DFT results

rev-vdW-DF2 predicts that C (space group R-3m) (-4.5% biaxial strain in the (0001) plane, other dimensions held) has a mean nearest-neighbor separation of 1.359 angstrom, a minimum distance from C to its nearest neighbors of 1.359 angstrom and a longest C–neighbour distance in the first coordination sphere of 1.359 angstrom.
PET-MAD, quasi-harmonic to first order, on a structure that the potential relaxed and DFT didn't gives ThCoB4 (space group Cmmm) a MLIP-predicted c-axis CTE at room temperature of 15.1 10⁻⁶/K.
PBE gives orthorhombic B5CMg3 (space group Amm2) ((010) in-plane biaxial strain of -2.4%) a volume per atom of 8.8 Å³/atom.
r2SCAN+rVV10 predicts that tetragonal K2Ca(OH)2Se·6H2O (space group P4mm) has a volume per atom of 9.5 Å³/atom.